CsV$_{2}$SbO$_{8}$ [P$\bar{3}$, trigonal] by DFT-r2SCAN => EFG tensor eigenvalue V$_{zz}$ for Cs 2.93 ×10²¹ V/m², asymmetry parameter η of the Cs EFG tensor 0.00, Cs quadrupolar coupling constant C$_{Q}$ (absolute value) 0.243 MHz, highest Cs NQR frequency 0.052 MHz, EFG tensor eigenvalue V$_{zz}$ for V -2.03 ×10²¹ V/m², asymmetry parameter η of the V EFG tensor 0.00
Mg$_{5}$WIr$_{6}$ [Immm, orthorhombic] by DFT-r2SCAN => EFG tensor eigenvalue V$_{zz}$ for W 2.79 ×10²¹ V/m²
Ca$_{2}$PdZn$_{2}$ [C2/c, monoclinic] by DFT-r2SCAN => EFG tensor eigenvalue V$_{zz}$ for Ca -0.37 ×10²¹ V/m², asymmetry parameter η of the Ca EFG tensor 0.59, Ca quadrupolar coupling constant C$_{Q}$ (absolute value) 0.369 MHz, highest Ca NQR frequency 0.076 MHz, EFG tensor eigenvalue V$_{zz}$ for Pd 1.36 ×10²¹ V/m², asymmetry parameter η of the Pd EFG tensor 0.48
LaCdNpO$_{6}$ [P$\bar{3}$1c, trigonal] by DFT-r2SCAN => EFG tensor eigenvalue V$_{zz}$ for La -1.19 ×10²¹ V/m², asymmetry parameter η of the La EFG tensor 0.00, La quadrupolar coupling constant C$_{Q}$ (absolute value) 5.95 MHz, highest La NQR frequency 1.27 MHz, EFG tensor eigenvalue V$_{zz}$ for Cd 5.23 ×10²¹ V/m², asymmetry parameter η of the Cd EFG tensor 0.00